With dielectric-dependent PBE0, we obtain for the gallium nitride/a-Ge0.9Y0.1O1.95 interface (remark: a learned potential made the glass) a theoretical insulator bandgap Eg of 6.252 eV.